| crystal | symmetry | case | method | remark | cleaving energy [J/m²] |
|---|---|---|---|---|---|
| monoclinic HfSnS2Se2 | P2/m | two-dimensional crystal, number of layers: 3 | SevenNet-0+D3(BJ) (machine-learned potential) | - | 0.35 |
| tetragonal LiOH | P4/nmm | two-dimensional crystal, layer count 1 | MACE-MPA-0+D3(BJ) (machine-learned potential) | - | 0.24 |
| BiSbSeTe2 | R3m | sheet, 2 layers | r2SCAN+D3(BJ) | - | 0.32 |
| rhombohedral NbSSe | R3m | two-dimensional crystal, number of layers: 2 | PBE+D3(BJ) | - | 0.62 |
| rhombohedral BiNbC2 | R3m | two-dimensional crystal, layer count 1 | PET-OMat-S+D3(BJ) (machine-learned potential) | - | 0.57 |
| monoclinic Sn3SSe5 | Cm | two-dimensional crystal, number of layers: 2 | r2SCAN+D3(BJ) | - | 0.30 |
| BP | P63/mmc | sheet, 5 layers | rev-vdW-DF2 | - | 0.39 |
| MgCdCl4 | C2/m | sheet, 2 layers | PBE+D3(BJ) | - | 0.20 |
| orthorhombic CdI2O6 | P212121 | two-dimensional crystal, layer count 1 | PBE+D3(BJ) | doubtful | 0.82 |
| CdI2-type SnSe2 | - | two-dimensional crystal, layer count 1 | PBEsol+D3(BJ) | - | 0.67 |
| trigonal WSSe | P-3m1 | two-dimensional crystal, layer count 1 | PBE+D3(BJ) | - | 0.57 |
| 6R-TaS2 | R3m | two-dimensional crystal, number of layers: 4 | PBE+D3(BJ) | - | 0.67 |
| InGaS2 | R3m | sheet, 2 layers | PBE+D3(BJ) | - | 0.31 |
| trigonal TiS2 | P-3m1 | two-dimensional crystal, number of layers: 3 | PBE+D3(BJ) | - | 0.56 |
| 4H-CdI2 | P63mc | sheet, 1 layer | DFT (LDA) | - | 0.13 |
| rhombohedral Bi2SSe2 | R-3m | two-dimensional crystal, number of layers: 3 | DFT (LDA) | - | 0.27 |
| trigonal ZnI2O6 | P3 | two-dimensional crystal, layer count 1 | PBE+D3(BJ) | - | 0.80 |
| rhombohedral Zn2PBr | R3m | two-dimensional crystal, layer count 1 | PET-OMAD-S+D3(BJ) (machine-learned potential) | - | 0.44 |
| BAs | Fmm2 | sheet, 2 layers | rVV10 | doubtful: the cell's symmetry or starting geometry may have kept it from a lower structure | 0.34 |
| orthorhombic BN | Fmm2 | two-dimensional crystal, number of layers: 4 | rev-vdW-DF2 | - | 0.37 |
| monoclinic HfZr2SnS8 | Cm | two-dimensional crystal, layer count 1 | PET-OMat-S+D3(BJ) (machine-learned potential) | - | 0.38 |
| rhombohedral Sb2SeTe2 | R3m | two-dimensional crystal, number of layers: 3 | PBE+D3(BJ) | - | 0.52 |
| Sn2GeSe6 | R-3 | sheet, 1 layer | PBE+D3(BJ) | - | 0.37 |
| rhombohedral Mn2SbPSe6 | R3 | two-dimensional crystal, number of layers: 2 | rVV10 | - | 0.43 |